compound; space group; functional; result
cubic ZrCuAuZn; F-43m; DFT-r2SCAN; cell volume V (16 atoms) 261.0 Å³
monoclinic AgAlSeTe; Cc; DFT-HSE06; "cell volume V 443.2 Å³; number of atoms in the cell 16"
orthorhombic CaGeN2; Pca21; DFT-r2SCAN; "volume of the unit cell 216.5 Å³; number of atoms in the cell 16"
C8H7CoN3O2S2; P-1; r2SCAN+rVV10; unit cell volume (Z = 2) 540.0 Å³
SrMg2Ga2N4; P4/m; r2SCANh; "volume of the conventional unit cell (Z = 2) 228.8 Å³; volume per atom 12.71 Å³"
monoclinic InAl5N6; C2/m; LAK; "cell volume 218.7 Å³; number of formula units Z 2; volume per atom 9.111 Å³"
rhombohedral Hf2PtNiSi2; R3m; DFT-r2SCAN; unit cell volume (hexagonal axes, 18 atoms) 311.4 Å³
Cd2(CN2)Br2; C2/m; DFT-r2SCAN; unit-cell volume (Z = 2) 289.7 Å³
tetragonal Mg3AuAg2; P4/mmm; PET-MAD-S 1.6 (machine-learned potential); "unit cell volume (6 atoms) 107.0 Å³; volume per atom 17.83 Å³"
orthorhombic Dy2CrBC; Pnma; DFT-PBE; "cell volume V 337.6 Å³; number of atoms in the cell 20"
tetragonal CsN2; I4/mmm; DFT-PBE; "unit cell volume 157.5 Å³; number of formula units Z 2; volume per atom 26.25 Å³"
tetragonal Y2Ag3; I4/mmm; HISS; "unit cell volume (Z = 2) 227.8 Å³; volume per atom 22.78 Å³"
NaAlPo2; I4/mcm; SCAN+rVV10; volume of the unit cell (16 atoms) 485.1 Å³
orthorhombic Fe2CoNiGe8; Immm; DFT-r2SCAN; "volume of the conventional unit cell 401.9 Å³; number of atoms in the cell 24"
orthorhombic Rb2KPuO5; Immm; r2SCAN+U; "volume of the conventional unit cell 345.2 Å³; number of atoms in the cell 18; volume per atom 19.18 Å³"
kesterite-type Cu2ZnSnS4; -; DFT-PBEsol; "cell volume (16 atoms) 310.5 Å³; volume per atom 19.41 Å³"
PtIrSi2; Pmn21; DFT (LDA); "unit cell volume (8 atoms) 114.8 Å³; volume per atom 14.35 Å³"
orthorhombic SnGeSi; Imm2; DFT-PBEsol; "unit cell volume 303.0 Å³; number of formula units Z 4; volume per atom 25.25 Å³"
rhombohedral AlBNSb; R3m; DFT-PBEsol; "unit-cell volume (hexagonal axes) 172.9 Å³; number of formula units Z 3; volume per atom 14.41 Å³"
tetragonal In2NAs; P-4m2; PET-OMAD-S (machine-learned potential); "cell volume V 84.89 Å³; number of formula units Z 1"
Y4Se3S; Cmmm; DFT-r2SCAN; "cell volume V 372.5 Å³; number of atoms in the cell 16"
RuNi3SiGe; P-6m2; PET-OMat-S (machine-learned potential); "conventional cell volume 73.30 Å³; number of atoms in the cell 6"
Cu8Ru; I4/mmm; DFT-HSE06; "unit-cell volume 219.2 Å³; number of atoms in the cell 18"
tetragonal CsLiSe; P42/mmc; DFT-HSE06; unit cell volume (Z = 2) 232.8 Å³
monoclinic Co4AsP3O4; Cm; DFT-PBEsol; "unit cell volume (Z = 2) 256.4 Å³; volume per atom 10.69 Å³"
orthorhombic ordered NbTi3Si3.5Ge0.5; Pmmm; DFT-r2SCAN; "unit cell volume 240.2 Å³; number of atoms in the cell 16"
InAl5P3Sb3; P3m1; DFT-PBEsol; "unit-cell volume (Z = 1) 304.5 Å³; volume per atom 25.38 Å³"
orthorhombic V2Cu; Fmmm; DFT-r2SCAN; conventional cell volume (12 atoms) 151.8 Å³
rock salt YSe; Fm-3m; DFT (LDA); conventional cell volume (8 atoms) 180.3 Å³
monoclinic RbB2F7; C2; DFT-r2SCAN; unit cell volume (20 atoms) 287.8 Å³
trigonal Sc3ZrN; P-3m1; DFT-r2SCAN; "volume of the conventional unit cell 1522 Å³; number of atoms in the cell 80; volume per atom 19.03 Å³"
face-centered cubic Pt; -; BLYP; unit cell volume (4 atoms) 66.82 Å³